DFT results

When RuB₂ (#59) (under biaxial strain of +1% in the (100) plane, other dimensions fixed) is calculated with GGA-PBEsol, the density of states within about 0.2 eV of the Fermi level is 0.209 states/eV per atom, the energy relative to the unstrained cell is 4.298 meV/atom and the mean in-plane stress, positive in tension is 7.684 GPa. When MgSnO₃ (#62) is calculated with r²SCAN, the energy of formation is -2.24 eV per atom. When Zr4Co2N (Fd-3m) is calculated with GGA-PBEsol, the density is 7.61 g/cm³, the energy above competing phases is 25 meV/atom and the states at Fermi level is 1.06 per eV per atom. When Mg5Pd (P-62m) is calculated with r²SCAN, the permittivity at 633 nm (ε1) is -23 and the permittivity at 633 nm (ε2) is 25. When KAlP₄O₁₂ (#12) (for T = 300 K) is calculated with r²SCAN, the median speed (heat carriers along the worst direction) is 1.4 km/s. We ran r²SCAN+rVV10 on C13H17ClN4O3 (P-1) and found that its nearest neighbours (H–N) is 1.06 Å, its nearest neighbours (C–H) is 1.08 Å, its nearest neighbours (O–N) is 1.23 Å, its nearest neighbours (C–N) is 1.31 Å, its nearest neighbours (C–O) is 1.42 Å and its nearest neighbours (H–Cl) is 1.98 Å. We ran r²SCAN+rVV10 on LiSn(NH2)3 (P21/c) and found that its nearest neighbours (N–H) is 1.02 Å, its nearest neighbours (Li–N) is 2.02 Å and its nearest neighbours (Sn–N) is 2.15 Å. We ran r²SCAN+rVV10 on Tl₃Ag₂PaSe₆ (#12) and found that its mean interband ε2 from 800 to 2500 nm is 10. We ran GGA-PBEsol on GdCu₂ (#74) ((001)-plane biaxial strain: +1.5%) and found that its net moment is 2.39 μB per atom. We ran r²SCAN+rVV10 on TaSbS₄ (#10) and found that its resistivity times mean free path along worst axis is 302 ×10⁻¹⁶ Ω m². We ran r²SCAN on LaNiPdGa₂ (#129) and found that its quadrupole coupling size (Ni) is 5.97 MHz, its highest NQR line (Ni) is 2.98 MHz, its field gradient Vzz (Pd) is 4.28 ×10²¹ V/m², its field gradient's asymmetry (Pd) is 0.00, its quadrupole coupling size (Pd) is 68.3 MHz and its highest NQR line (Pd) is 20.5 MHz. When C₈H₆N₂O₂Te₄ (#2) ((010)-plane biaxial strain: -1.5%) is calculated with r²SCAN+D3(BJ), the volume is 14.3 Å³ per atom. When 1T-Sc₂CCl₂ is calculated with rVV10 (remark: doubtful), the hole mass (harmonic mean over directions) is 0.991 m_e. When the (100) surface of IrCuB (Fdd2) (8.6 Å film) is calculated with HSE, the calculated band gap is 0.00 eV. When YHBrI (#186) (pressure: 2 GPa) is calculated with HSE06+D3, the lowest optical phonon at the zone centre (negative if imaginary) is 21.49 cm⁻¹. When Y₆SbP₂S₃ (#12) is calculated with r²SCAN, the plasma frequency is 3.79 eV, the rms Fermi velocity is 6.41 ×10⁵ m/s, the resistivity times mean free path is 23.1 ×10⁻¹⁶ Ω m², the lowest plasma frequency is 3.11 eV, the highest plasma frequency is 4.36 eV and the resistivity times mean free path along best axis is 18.3 ×10⁻¹⁶ Ω m².